Mg2Si (space group I4/mcm) by DFT (PBE) => crystallographic density D_x 2.16 g cm⁻³, energy relative to competing phases 140 meV per atom, cohesive energy 2.54 eV/atom, DOS(E_F) 0.40 per eV per atom [experiment: Mg2Si (phase not stated): density 2 g/cm³ (293 K, approximate value, cubic crystals)]
rhombohedral Mn₂ScTaO₆ (space group R3) by r2SCAN+U => crystallographic density D_x 6.17 g cm⁻³, energy relative to competing phases 6 meV per atom
P (space group I41/amd) by r2SCAN+rVV10 => crystallographic density D_x 3.45 g cm⁻³, energy relative to competing phases 470 meV per atom, cohesive energy 3.08 eV/atom, DOS(E_F) 0.35 per eV per atom [experiment: P (phase not stated): cohesive energy 3.43 eV per atom (0 K); P (α white, I-43m): density 1.83 g/cm³ (293 K)]
Ba2Al3Si (space group P-6m2) by DFT (r2SCAN) => crystallographic density D_x 3.57 g cm⁻³, energy relative to competing phases 42 meV per atom, cohesive energy 3.60 eV/atom, DOS(E_F) 0.57 per eV per atom
rhombohedral SrSn(CO₃)₂ (space group R3m) by DFT (r2SCAN) => crystallographic density D_x 4.29 g cm⁻³, energy relative to competing phases 126 meV per atom, cohesive energy 5.60 eV/atom
ScTe (space group Fm-3m) by DFT (r2SCAN) => crystallographic density D_x 5.62 g cm⁻³, energy relative to competing phases 78 meV per atom, cohesive energy 4.41 eV/atom, DOS(E_F) 0.75 per eV per atom [experiment: ScTe (hexagonal, P63/mmc): density 5.65 g/cm³ (298 K)]
K6HfTi2O9 (space group Amm2) by DFT (r2SCAN) => crystallographic density D_x 3.66 g cm⁻³, energy relative to competing phases 6 meV per atom, cohesive energy 5.25 eV/atom
NaLiB2C2 (space group P-3m1) by DFT (r2SCAN) => crystallographic density D_x 2.46 g cm⁻³, energy relative to competing phases 16 meV per atom, cohesive energy 5.32 eV/atom
orthorhombic AgSr₂YS₄ (space group Cmmm) by DFT (r2SCAN) => crystallographic density D_x 4.18 g cm⁻³, cohesive energy 4.76 eV/atom
monoclinic Cs₂PdSe₄ (space group C2/m) by r2SCAN+rVV10 => crystallographic density D_x 4.97 g cm⁻³, cohesive energy 3.26 eV/atom
trigonal Cs₂NiIrO₆ (space group P3̄m1) by DFT (r2SCAN) => crystallographic density D_x 5.78 g cm⁻³, cohesive energy 4.17 eV/atom
cubic Sr₂GaAsO₆ (space group Fm3̄m) by DFT (r2SCAN) => crystallographic density D_x 6.19 g cm⁻³, energy relative to competing phases 130 meV per atom, cohesive energy 5.00 eV/atom
AuF3 (space group Cmcm) by r2SCAN+rVV10 => crystallographic density D_x 5.76 g cm⁻³, cohesive energy 2.54 eV/atom [experiment: AuF3 (hexagonal, P6122): density 6.75 g/cm³ (298 K)]
rhombohedral LiVF₃ (space group R3̄) by r2SCAN+rVV10 => crystallographic density D_x 3.65 g cm⁻³, cohesive energy 4.93 eV/atom
cubic Zr₃Al (space group Pm3̄m) by DFT (PBEsol) => crystallographic density D_x 6.150 g cm⁻³, average distance from each atom to its closest neighbor 3.062 angstrom, average nearest-neighbor distance around Zr (CN = 12) 3.062 angstrom, average nearest-neighbor distance around Al (CN = 12) 3.062 angstrom [experiment: density 5.971 g/cm³ (X-ray density)]
NpRu3B2 (space group P6/mmm) by DFT (r2SCAN) => crystallographic density D_x 11.94 g cm⁻³, energy relative to competing phases -56 meV per atom, cohesive energy 6.42 eV/atom, DOS(E_F) 0.59 per eV per atom